Within optB88-vdW, SrPtGa6 [P4/mmm] is found to have a unit cell volume of 164.3 Å³, a number of formula units Z of 1 and a volume per atom of 20.54 Å³.

Within PET-OMat-S (machine-learned potential), Hg2Pb3MgTe6 [C2] is found to have a conventional cell volume of 1014 Å³, a number of formula units Z of 2 and a volume per atom of 42.24 Å³.

Within r2SCAN meta-GGA, VAg2LiS3Se [Cm] is found to have a conventional cell volume (16 atoms) of 427.8 Å³.

Within DFT-LDA, NbFeSn2O6 [P4/mmm] is found to have a unit cell volume (10 atoms) of 118.0 Å³.

Within r2SCAN+D3(BJ), HgS [Pnma] is found to have a unit cell volume of 197.8 Å³ and a number of atoms in the cell of 8.

Within PET-MAD-S 1.6 (machine-learned potential), Rb3FrBr4 [Cmmm] is found to have a cell volume V of 717.8 Å³ and a number of atoms in the cell of 16.

Pt7Ni [P-43m] was studied in r2SCAN meta-GGA, where its unit cell volume equals 475.5 Å³ and its number of atoms in the cell equals 32.

Within DFT (PBEsol), PbTi2Zr2Sb [I4mm] is found to have a volume of the conventional unit cell of 245.9 Å³ and a number of formula units Z of 2.

MoW2Ta3 [Cmm2] was studied in r2SCAN+rVV10, where its cell volume V (12 atoms) equals 199.8 Å³.

ZnLa5Si3 [P-62m] was studied in r2SCAN meta-GGA, where its unit-cell volume (18 atoms) equals 495.9 Å³.

CaNi [Cmcm] was studied in r2SCAN meta-GGA, where its unit cell volume (Z = 4) equals 174.7 Å³.

Within PET-OMAD-S (machine-learned potential), InAgAu4 [C2/m] is found to have a volume of the conventional unit cell of 210.1 Å³ and a number of atoms in the cell of 12.